We ran r2SCAN+rVV10 on Na4In3AlTe8 (Cc) and found that its total spin moment per formula unit is 0.00 μB.